formula & space group & method & result \\
\hline
orthorhombic CsCoCl3·2H2O & No. 54 & r²SCAN+U & valence-band separation Ev1 − Ev2 within the VBM spin channel 0.00 eV \\
Na2MnGeSe4 & I-4 & r²SCAN+rVV10 & valence-band separation Ev1 − Ev2 within the VBM spin channel 0.46 eV \\
trigonal sodium barium chromium chloride (NaBaCrCl6) & No. 149 & r²SCAN+U+rVV10 & valence-band separation Ev1 − Ev2 within the VBM spin channel 0.00 eV \\
rhombohedral sodium radium ruthenium oxide (NaRa3RuO6) & No. 167 & r²SCAN & valence-band separation Ev1 − Ev2 within the VBM spin channel 0.00 eV \\
CaCu3O4 & Cmmm & r²SCAN & valence-band separation Ev1 − Ev2 within the VBM spin channel 0.34 eV \\
trigonal sodium protactinium bromide (Na2PaBr6) & No. 163 & r²SCAN+rVV10 & valence-band separation Ev1 − Ev2 within the VBM spin channel 0.00 eV; energy separation between the spin-up and spin-down valence-band maxima 2.40 eV \\
orthorhombic magnesium vanadium oxide (MgV4O10) & No. 25 & r²SCAN+U & valence-band separation Ev1 − Ev2 within the VBM spin channel 0.23 eV \\
orthorhombic K2MoBr4F2 & No. 69 & r²SCAN+U+rVV10 & valence-band separation Ev1 − Ev2 within the VBM spin channel 0.35 eV \\
tetragonal Cs2RbVOF5 & No. 107 & r²SCAN+U & valence-band separation Ev1 − Ev2 within the VBM spin channel 2.28 eV; energy separation between the spin-up and spin-down valence-band maxima 2.44 eV \\